Computed values

- V2CrAl (P42/mmc): PBEsol unit cell volume (8 atoms) 102.4 Å³, volume per atom 12.80 Å³
- Au5Ge2Te7 (C2): r2SCAN+rVV10 unit cell volume (Z = 2) 833.6 Å³
- ZrTi2MoN4 (R3m): PET-MAD-S 1.6 (machine-learned potential) unit cell volume (hexagonal axes) 246.6 Å³, number of formula units Z 3
- Y2ZrN3 (C2/m): r²SCAN conventional cell volume 326.2 Å³, number of atoms in the cell 24, volume per atom 13.59 Å³
- ZnAs2O4 (P21/c): r²SCAN cell volume V (28 atoms) 409.1 Å³
- MoNb2WSe8 (Pmm2): GFN1-xTB (tight binding) conventional cell volume 222.2 Å³, number of formula units Z 1, volume per atom 18.52 Å³
- HgZnSe2 (R3m): Stillinger-Weber (force field) cell volume V (hexagonal axes) 303.3 Å³, number of formula units Z 3
- marcasite RuP2: LDA unit-cell volume (6 atoms) 84.90 Å³
- K2TeCl6 (P21/c): r2SCAN+rVV10 volume of the conventional unit cell 511.4 Å³, number of formula units Z 2
- geikielite (MgTiO3) (R-3): PET-OMAD-S (machine-learned potential) unit cell volume (hexagonal axes) 305.8 Å³, number of formula units Z 6
- orthorhombic TiNiSi (Pnma): r²SCAN volume of the unit cell (Z = 4) 155.5 Å³, volume per atom 12.96 Å³
- Ba2Pt2InPbGe4 (P4mm): PBEsol volume of the conventional unit cell 233.1 Å³, number of formula units Z 1